First-principles data

Q: What does DFT-r2SCAN give for ScTi₃Ga₄ intermetallic (Pmma)?
A: The site moments (Sc) is 0.34 μB.

Q: What does DFT-HSE06 give for the (10-11) face of scandium iridium oxide (Sc₆IrO₁₂) (R-3) (top layer 2 O, then Sc, from the bulk band edges)?
A: The surface electron affinity is 5.44 eV.